r2SCAN shifted to the HSE06 gap predicts that Ce1 Ge1 O8 Zr2 (I-42m, no. 121) has a direct absorption onset at α = 1 μm⁻¹ of 3.54 eV, a theoretical absorption onset energy minus bandgap of 0.05 eV, a direct absorption onset at α = 10 μm⁻¹ of 3.68 eV, a direct optical absorption coefficient α at λ = 589 nm of 0.00 per μm and an ideal solar cell efficiency for a 0.5 μm thick absorber with direct absorption only of 1.1 %.
r2SCAN+U gives Ca1 Ni1 O4 Sc1 (Pnma, no. 62) a ρ_calc of 3.75 g/cm^3 and an energy above the lowest-energy combination of other phases of 88 meV atom⁻¹.
r2SCAN with HSE06 band edges predicts that Mg replacing Ga (MgGa) in Cu1 Ga1 S1 Te1 (Cc, no. 9) (in the growth that favours it most) has a formation energy E_f of the defect with charge 0 for a Fermi level at the top of the valence band of 1.06 eV and a formation energy E_f of the defect with charge -1 for a Fermi level at the top of the valence band of 1.10 eV.
EV93 gives the Ba1 Ga2 Ge2(10-11) surface (P-3m1, no. 164) (13.4 Å film) a density of states within about 0.2 eV of the Fermi energy of 0.110 states/eV per atom.
r2SCAN meta-GGA predicts that the O–Si complex (OAs–SiGa) in zinc blende gallium arsenide has a transition level (0/2+) above Ev of 0.36 eV.
HSE06 hybrid DFT predicts that Al1 La2 Pt2 (Immm, no. 71) has an E_f of -1.17 eV atom⁻¹.
MS1 predicts that Pt1 Si2 Y3 Zn3 (P-62m, no. 189) (remark: doubtful: it includes the strain energy of another functional's geometry) has an E_f of -0.77 eV atom⁻¹.
r2SCAN+rVV10 gives NbSeCl3 (P2/c) an E(VB) − E(VB−1) of 0.12 eV.
r2SCAN meta-GGA gives Ge1 La2 N5 Nb1 (Cmc2_1, no. 36) an a-axis electron effective mass of 0.31 m_0, a c-axis electron effective mass of 0.72 m_0 and an electron effective mass along b of 1.1 m_0.
HSE06 hybrid DFT gives an interstitial Li atom (Li_i) in Al2O3 glass (mean over sites) (remark: this method failed its lab check; a learned potential made the glass; the carrier often lies away from the defect) a donor level (0/1+) above Ev of 5.32 eV and a donor level (0/1+) below Ec of 0.14 eV.
r2SCAN meta-GGA predicts that Cu4 Pd1 Y1 (F-43m, no. 216) has an incompressibility of 132 GPa.
r2SCAN+rVV10 gives Sb1 Se4 Sn5 (I4/m, no. 87) an interband contribution to ε2 at 0.5 eV of 29, an interband contribution to ε2 at 0.75 eV of 22, an interband contribution to ε2 at 1 eV of 26, an interband contribution to ε2 at 1.25 eV of 32, an interband contribution to ε2 at 1.5 eV of 35 and an interband contribution to ε2 at 2 eV of 43.